First-principles data

Within HSE06 hybrid DFT, AgCd2AlSe4 (space group P1) is found to have a theoretical band gap of 1.2 eV.
Within HSE06 hybrid DFT, orthorhombic KInS (space group Cmcm) is found to have a theoretical band gap of 0.8 eV.